DFT results

Within HSE06, Eu2Mn(BO3)2 (C2/m) is found to have a computed min. direct gap of 2.24 eV.